First-principles data

At the Meep, on r2SCAN+rVV10 level, Sc3N2S (space group P63/mmc, #194) shows a wire-grid polarizer extinction ratio at 193 nm of 32.4 dB and a wire-grid transmittance T at λ = 193 nm of 26 %.
According to Meep, on PBEsol, Al5Se8 (space group F-43m) (gap: HSE06, wavelength: 193, period: 100, width: 30, height: 150) has a wire-grid polarizer extinction ratio at 193 nm of 27.1 dB and a wire-grid transmittance T at λ = 193 nm of 31 %.